With r2SCAN meta-GGA, we obtain for the (1 1 4) facet of TbPd5Al2 (I4/mmm, #139) (slab: large) a ΔE_C* (r2SCAN) of 2.947 eV, a CH3 adsorption energy using the regularized-restored SCAN (r²SCAN) functional of 0.47 eV and a r2SCAN adsorption energy of C relative to that of CH3 of 2.48 eV.